Within r2SCAN with HSE06 band edges, Co on Nb's site in CoNbO4 in C2/m is found to have a ZPL (h⁺ capture at q = -2) of 2.39 eV, a lattice reorganization energy λ (h⁺ capture, initial q = -2) of 0.61 eV, an average phonon energy for hole capture in charge state -2 of 34 meV, a S (Huang–Rhys, lower bound) for h⁺ capture at q = -2 of 17.8, a classical energy barrier for hole capture by multiphonon emission at charge -2 of 1.31 eV and a peak photon energy emitted if hole capture by the -2 charge state is radiative of 1.79 eV.
An O-site vacancy (V_O) in dicalcium stannate (Ca2SnO4) in #74 (Wyckoff position 8h (0, 0.04, 0.25)) was studied in r2SCAN with HSE06 band edges (remark: further charges may be stable), where its ZPL (h⁺ capture at q = +1) equals 2.28 eV and its average phonon energy for hole capture in charge state +1 equals 47 meV.
Within r2SCAN with HSE06 band edges, a Mg-site vacancy (V_Mg) in calcium magnesium diphosphate (CaMgP2O7) in #2 is found to have a zero-phonon line (ZPL) for electron capture at q = -1 of 4.75 eV, a relaxation energy for electron capture in charge state -1 of 1.67 eV, an average vibrational quantum for electron capture by a centre of charge -1 of 77 meV, a Huang–Rhys factor (lower bound) for electron capture in the -1 charge state of 21.6, a classical electron capture barrier ΔE_b (initial charge -1) of 1.43 eV and a PL peak position for radiative electron capture by the -1 charge state of 3.09 eV.
Within r2SCAN with HSE06 band edges, a N-for-O substitution (N_O) in KTP-type KSnO(PO4) (4a site at (0.01, 0.49, 0.42)) is found to have a ZPL (h⁺ capture at q = -1) of 2.64 eV, a lattice reorganization energy λ (h⁺ capture, initial q = -1) of 1.26 eV, an average phonon energy for hole capture in charge state -1 of 74 meV, a S (Huang–Rhys, lower bound) for h⁺ capture at q = -1 of 17.0, a classical energy barrier for hole capture by multiphonon emission at charge -1 of 0.38 eV and a peak photon energy emitted if hole capture by the -1 charge state is radiative of 1.38 eV.